Calculated properties

FeLiNbSi in F-43m, 57Fe Mössbauer parameters / r2SCAN / δ(Fe) relative to α-Fe: -0.08 mm/s / Fe quadrupole splitting: 0.00 mm/s
FeNbP in Pnma, 57Fe Mössbauer parameters / r2SCAN / δ(Fe) relative to α-Fe: 0.22 mm/s / Fe quadrupole splitting: 0.39 mm/s / main component V_zz of the EFG tensor at Fe: 2.07 ×10²¹ V/m² / iron electric field gradient (EFG) asymmetry parameter: 0.96